Computed values

* AuCuPt$_{2}$Sc$_{4}$ (space group #166): r2SCAN meta-GGA partial DOS of Sc 3d states at E$_{F}$ per eV and Sc atom 0.68, partial DOS of Pt 5d states at E$_{F}$ per eV and Pt atom 0.22, partial DOS of Cu 3d states at E$_{F}$ per eV and Cu atom 0.11, partial DOS of Au 5d states at E$_{F}$ per eV and Au atom 0.13
* Sn$_{5}$Rh$_{3}$La$_{2}$ (space group #72): r2SCAN meta-GGA partial DOS of La 5d states at E$_{F}$ per eV and La atom 0.64, partial DOS of La 4f states at E$_{F}$ per eV and La atom 0.083, partial DOS of Rh 4d states at E$_{F}$ per eV and Rh atom 0.46, partial DOS of Sn 5s states at E$_{F}$ per eV and Sn atom 0.035, partial DOS of Sn 5p states at E$_{F}$ per eV and Sn atom 0.31